First-principles data

Q: What does DFT-r2SCAN give for MgRu4Sn6 (space group I-42m)?
A: The N(E<sub>F</sub>) is 0.48 per eV per atom.

Task: estimate the DFT-r2SCAN result for Ir<sub>3</sub>MgCa<sub>3</sub> (space group Cmcm).
Answer: N(E<sub>F</sub>) 0.29 per eV per atom

Q: What does r²SCAN+U give for Cu<sub>6</sub>BiO<sub>8</sub> (space group Fm-3m)?
A: The N(E<sub>F</sub>) is 0.047 per eV per atom.

Task: estimate the DFT-r2SCAN result for Pd<sub>9</sub>Cr<sub>2</sub>Sb (space group P4/mmm).
Answer: N(E<sub>F</sub>) 0.94 per eV per atom

Task: estimate the DFT-r2SCAN result for AuIrSr<sub>3</sub> (space group C2/m).
Answer: N(E<sub>F</sub>) 0.59 per eV per atom

Task: estimate the r²SCAN+rVV10 result for AuBi (space group Fm-3m).
Answer: N(E<sub>F</sub>) 0.46 per eV per atom

Task: estimate the DFT-r2SCAN result for CrHf<sub>6</sub>As<sub>2</sub> (space group P-62m).
Answer: N(E<sub>F</sub>) 0.54 per eV per atom

Q: What does DFT-r2SCAN give for CuCr<sub>3</sub>Ta<sub>2</sub> (space group P6<sub>3</sub>/mmc)?
A: The N(E<sub>F</sub>) is 0.92 per eV per atom.

Q: What does DFT-r2SCAN give for Cr2SbS2 (space group P21/m)?
A: The N(E<sub>F</sub>) is 0.28 per eV per atom.

Q: What does DFT-r2SCAN give for BiPt3O8 (space group P63mc)?
A: The N(E<sub>F</sub>) is 0.19 per eV per atom.

Q: What does DFT-r2SCAN give for Au<sub>5</sub>Pd<sub>4</sub> (space group Immm)?
A: The N(E<sub>F</sub>) is 0.43 per eV per atom.

Q: What does r²SCAN+rVV10 give for Bi<sub>6</sub>In<sub>2</sub>Ba<sub>5</sub> (space group Pbam)?
A: The N(E<sub>F</sub>) is 0.038 per eV per atom.

Task: estimate the DFT-r2SCAN result for CuRu<sub>2</sub>Sc<sub>3</sub> (space group Cmmm).
Answer: N(E<sub>F</sub>) 0.41 per eV per atom

Q: What does DFT-r2SCAN give for tetragonal CuMnAs?
A: The N(E<sub>F</sub>) is 0.13 per eV per atom.

Q: What does DFT-r2SCAN give for AlNi<sub>14</sub>Fe (space group Amm2)?
A: The N(E<sub>F</sub>) is 1.05 per eV per atom.

Task: estimate the DFT-r2SCAN result for Pt<sub>2</sub>Ca<sub>8</sub>Ge (space group Cm).
Answer: N(E<sub>F</sub>) 0.48 per eV per atom

Task: estimate the DFT-r2SCAN result for PdBaGe<sub>3</sub> (space group I4mm).
Answer: N(E<sub>F</sub>) 0.35 per eV per atom

Task: estimate the DFT-r2SCAN result for Y3CBi (space group Pm-3m).
Answer: N(E<sub>F</sub>) 0.58 per eV per atom

Q: What does DFT-r2SCAN give for Pd<sub>2</sub>CeAs<sub>2</sub> (space group I4/mmm)?
A: The N(E<sub>F</sub>) is 0.31 per eV per atom.

Task: estimate the DFT-r2SCAN result for AlInCa<sub>2</sub> (space group Amm2).
Answer: N(E<sub>F</sub>) 0.41 per eV per atom

Task: estimate the DFT-r2SCAN result for Rh<sub>2</sub>Fe (space group Cmmm).
Answer: N(E<sub>F</sub>) 0.92 per eV per atom

Task: estimate the DFT-r2SCAN result for Sc5MgRu6 (space group Immm).
Answer: N(E<sub>F</sub>) 0.97 per eV per atom

Q: What does r²SCAN+rVV10 give for InBiS<sub>2</sub> (space group P2)?
A: The N(E<sub>F</sub>) is 0.13 per eV per atom.

Task: estimate the DFT-r2SCAN result for Al<sub>5</sub>IrCr (space group P4/mmm).
Answer: N(E<sub>F</sub>) 0.36 per eV per atom

Task: estimate the DFT-r2SCAN result for Sc2Ru3Cu (space group R-3m).
Answer: N(E<sub>F</sub>) 0.92 per eV per atom

Q: What does DFT-r2SCAN give for ZrNb7 (space group R-3m)?
A: The N(E<sub>F</sub>) is 1.56 per eV per atom.

Q: What does DFT-r2SCAN give for Al<sub>13</sub>Fe<sub>2</sub> (space group P-1)?
A: The N(E<sub>F</sub>) is 0.37 per eV per atom.

Task: estimate the DFT-r2SCAN result for Pd<sub>2</sub>Hf<sub>2</sub>Ge (space group P4/mbm).
Answer: N(E<sub>F</sub>) 0.34 per eV per atom

Task: estimate the DFT-r2SCAN result for GaAgHf (space group P-6m2).
Answer: N(E<sub>F</sub>) 0.47 per eV per atom

Task: estimate the DFT-r2SCAN result for YZr8 (space group I4/mmm).
Answer: N(E<sub>F</sub>) 1.58 per eV per atom

Q: What does DFT-r2SCAN give for ZnAu<sub>2</sub>La<sub>5</sub> (space group I4/mcm)?
A: The N(E<sub>F</sub>) is 0.99 per eV per atom.

Q: What does DFT-r2SCAN give for IrRhTi<sub>2</sub> (space group Fm-3m)?
A: The N(E<sub>F</sub>) is 0.90 per eV per atom.